DFT results

ordered Ba0.5Sr0.5WO4 (#82) was studied in DFT (LDA) (remark: doubtful), where its direction-averaged hole mass mh (harmonic mean) equals 2.381 m₀.